Simulation summary

Formula & Space group & Theory & Remark & Result \\
\hline
ZnTe & P6422 & LDA & - & unit-cell volume 145.7 Å³; number of formula units Z 3 \\
LiTiN3 & C2/m & r2SCAN+D4 & - & unit-cell volume 190.6 Å³; number of formula units Z 4 \\
Au2CdGeTe4 & Amm2 & CHGNet 0.3.0 (machine-learned potential) & doubtful: it relaxed to a cell whose proportions differ from the given one's by over 8% & unit-cell volume 531.8 Å³; number of atoms in the cell 16 \\
SrAu2AlSn & P4/nmm & PBEsol & - & unit-cell volume (10 atoms) 226.3 Å³ \\
Sr3Ca3P4 & R32 & LAK & - & unit-cell volume (hexagonal axes, 30 atoms) 964.8 Å³; volume per atom 32.16 Å³ \\
In2GaAlSb4 & R3m & SevenNet-0+D3(BJ) (machine-learned potential) & - & unit-cell volume (hexagonal axes, 24 atoms) 766.9 Å³; volume per atom 31.95 Å³ \\
cubic perovskite CaHfO3 & Pm-3m & PBEsol & - & unit-cell volume 68.09 Å³; number of atoms in the cell 5 \\
YIr(BO3)2 & R-3 & HSE06 & - & unit-cell volume (hexagonal axes, 30 atoms) 314.4 Å³ \\
AgCu2SbSe4 & I-42m & PBEsol & - & unit-cell volume (16 atoms) 376.2 Å³ \\
Ca6SnBiN2 & Fm-3m & PET-OMat-S (machine-learned potential) & - & unit-cell volume 945.8 Å³; number of atoms in the cell 40; volume per atom 23.64 Å³ \\
W3GeSi5 & Cm & PET-OMat-S (machine-learned potential) & - & unit-cell volume 251.1 Å³; number of atoms in the cell 18 \\
Sn3PbSi2 & I-4m2 & r2SCAN+rVV10 & - & unit-cell volume (Z = 2) 364.3 Å³ \\